Computed values

We ran DFT (PBEsol) on Zn6Te5Se in P31m, trigonal and found that its unit-cell volume (Z = 1) is 324.0 Å³.
We ran r2SCAN+U on CuSiO3·H2O in R-3 and found that its cell volume V (hexagonal axes, Z = 18) is 1428 Å³.
When LiSrCuGeSe4 in I-4 is calculated with HSEsol, the unit cell volume is 370.9 Å³ and the number of formula units Z is 2.
When Hf2N in P4_2/mnm, tetragonal is calculated with PET-OMat-S (machine-learned potential), the cell volume (6 atoms) is 93.14 Å³ and the volume per atom is 15.52 Å³.